| Crystal | Space group | Case | Theory | Remark | Result |
|---|---|---|---|---|---|
| (10-14)-oriented Mn<sub>4</sub>NbSc surface | R3m | - | r2SCAN+rVV10 | - | surface energy 2.23 J/m2 |
| Al<sub>4</sub>AgCa | C2/m | - | DFT-r2SCAN | - | reflectance (450 nm) 69 %; reflectance (550 nm) 68 %; reflectance (633 nm) 69 %; reflectance (650 nm) 68 % |
| Y<sub>8</sub>Ge<sub>3</sub>CTe<sub>4</sub> | R-3m | - | r2SCAN+rVV10 | - | band centre from the Fermi level (filled shells, C 2p) -1.46 eV; electrons per atom (filled shells, Te 5s) 1.6; band centre from the Fermi level (filled shells, Te 5s) -11.60 eV; electrons per atom (filled shells, Te 5p) 4.6; band centre from the Fermi level (filled shells, Te 5p) -3.21 eV |
| ZrCa<sub>2</sub>Si<sub>4</sub>O<sub>12</sub> | P2<sub>1</sub>/m | electrons | HSE06 + SOC | - | Seebeck coefficient at 600 K (doping 1e+18 per cm³) -604 μV/K; Seebeck coefficient at 600 K (doping 1e+19 per cm³) -408 μV/K; Seebeck coefficient at 600 K (doping 1e+20 per cm³) -225 μV/K; Seebeck coefficient at 600 K (doping 1e+21 per cm³) -91 μV/K |
| Pr<sub>7</sub>BBr<sub>12</sub> | R-3 | - | r2SCAN+rVV10 | - | net moment without 4f moments 2.07 μB per formula unit; magnetisation without 4f moments 0.037 T; spin polarisation at Fermi level percent without 4f moments 10 |
| Rb4Ru2OCl10 | I4/mmm | - | r2SCAN+rVV10 | - | hole mass (in the ab plane) 2.4 m_e |
| AuAgK<sub>2</sub>Rb<sub>2</sub>As<sub>2</sub> | Pm | - | PET-MAD-S 1.6 (machine-learned potential) | - | shear modulus (Hill average) 8.92 GPa; Young's modulus (Hill average) 23.50 GPa; Poisson's ratio (Hill average) 0.316; longitudinal speed of sound in a polycrystal 2.666 km/s; transverse speed of sound in a polycrystal 1.382 km/s; elastic Debye temperature 146.2 K |
| SC16 GaAs | - | electrons | r2SCAN + SOC | The undoped crystal's own electrons and holes change the coefficient by 10 μV/K or more up to 10¹⁸ per cm³ at 300 K, up to 10¹⁹ at 600 K and up to 10¹⁹ at 900 K, and the second set's often at heavier doping and lower temperature too. Those values hang on the gap, and on giving electrons and holes the same relaxation time. r2SCAN can close a real gap | highest power factor over relaxation time (with a coefficient of at least 100 microvolt per K, 600 K) 28 ×10¹⁰ W/(m K² s) |
| GaKRb<sub>2</sub>Cl<sub>6</sub> | P-3m1 | - | r2SCAN+rVV10 | - | energy above hull 54 meV/atom; cohesive energy 3.29 eV/atom; density 2.55 g/cm³ |
| VCsP<sub>2</sub>S<sub>7</sub> | C2 | - | DFT-r2SCAN | - | Neel temperature 4.3 K; mean field temperature 12 K; Curie Weiss temperature -15 K; magnon bandwidth 3.5 meV; fastest magnon speed 2.5 km/s |
| GeAsS | Pnna | S vacancy | DFT-HSE06 | further charges may be stable | transition level above valence band (+2/0) 0.21 eV; transition level below conduction band (+2/0) 2.38 eV; transition level above valence band (0/-1) 1.94 eV; transition level below conduction band (0/-1) 0.65 eV; transition level above valence band (-1/-2) 2.38 eV; transition level below conduction band (-1/-2) 0.21 eV |
| YSF(10-10)/Ge(100) stack, coincidence cell 2 | - | - | r2SCAN+rVV10 | - | work of separation 0.687 J/m²; shortest distance across 2.28 Å; interface dipole 0.220 eV |
| KNdS<sub>2</sub>(10-14)/CdSnAs<sub>2</sub>(110) stack | - | - | r2SCAN+rVV10 | - | work of separation 0.51 J/m²; shortest distance across 2.58 Å; interface dipole -1.05 eV |
| C11H13CuNO6 | P21 | - | r2SCAN+rVV10 | - | effective density of valence states at 300 K 9.6e+20 per cm³; distance to the next valence band of its spin 0.00 eV; distance to the valence top of the other spin 0.01 eV |
| KF(100)/trigonal Si<sub>3</sub>N<sub>4</sub>(10-10) heterostructure | - | - | r2SCAN+rVV10 with HSE06 band edges | - | valence offset (film less substrate) -3.01 eV; conduction offset (film less substrate) -0.752 eV |
| (110)-oriented ZnHg<sub>3</sub>Te<sub>4</sub> surface | I-42m | - | DFT-r2SCAN | - | surface energy 0.19 J/m2 |